LiNbIrAl (P4/nmm) by PBEsol → volume of the unit cell (Z = 2) 118.1 Å³
Nb5Ge4 (P1) by r2SCAN → volume of the unit cell 463.0 Å³, number of formula units Z 3